crystal; space group; theory; result; expt.
BaCuP2O7; P-1; r2SCAN+U; largest local spin moment inside an integration sphere 0.75 μB; -
monoclinic SrMn3Al9; C2/m; r²SCAN; largest local spin moment inside an integration sphere 2.98 μB; -
hexagonal CsVBr3; P6_3/mmc; r2SCAN+U+rVV10; "largest local spin moment inside an integration sphere 2.54 μB; energy of the lowest competing magnetic order relative to the lowest altermagnetic order -0.6 meV per magnetic atom"; ordered moment = 1.87 μB (CsNiCl3 type, for V, neutron diffraction)
orthorhombic Sc2CrTeO8; Cmmm; r²SCAN; largest local spin moment inside an integration sphere 1.71 μB; -
monoclinic MnCmTeO6; C2/c; r2SCAN+U; "largest local spin moment inside an integration sphere 6.43 μB; energy of the lowest competing magnetic order relative to the lowest altermagnetic order -2.2 meV per magnetic atom"; -
orthorhombic LaMn2GeC; Cmcm; r²SCAN; "largest local spin moment inside an integration sphere 2.88 μB; energy of the lowest competing magnetic order relative to the lowest altermagnetic order -129 meV per magnetic atom"; -
HfZr2Fe; C2/m; r²SCAN; largest local spin moment inside an integration sphere 1.63 μB; -
BaCo2V2O8; I41/acd; r2SCAN+U; "largest local spin moment inside an integration sphere 2.59 μB; average spin splitting in the highest 1 eV of occupied states 0.017 eV; average spin splitting within 1 eV above the conduction band minimum 0.013 eV; energy of the lowest competing magnetic order relative to the lowest altermagnetic order 0.1 meV per magnetic atom"; -